First-principles data

KS2Sc (space group R-3m, rhombohedral), P-on-S substitution (P_S) / r2SCAN, against HSE06's band edges / defect's acceptor level, above the valence-band top 1.07 eV / defect's deepest level, from the nearer band edge 1.07 eV / peak energy of the acceptor's emission 1.24 eV / defect's classical barrier to capture 0.76 eV
ordered CdSn0.5Si0.5As2 (space group I-4, tetragonal), Cr-on-Sn substitution (Cr_Sn) / r2SCAN+rVV10, against HSE06's band edges / defect's acceptor level, above the valence-band top 0.71 eV / defect's deepest level, from the nearer band edge 0.21 eV / peak of the defect's emission 0.59 eV / defect's classical barrier to capture 0.76 eV
ordered CdSe0.2S0.8 (space group R3m, rhombohedral), Ag-on-Cd substitution (Ag_Cd) / r2SCAN+rVV10, against HSE06's band edges / defect's acceptor level, above the valence-band top 0.87 eV / defect's deepest level, from the nearer band edge 0.85 eV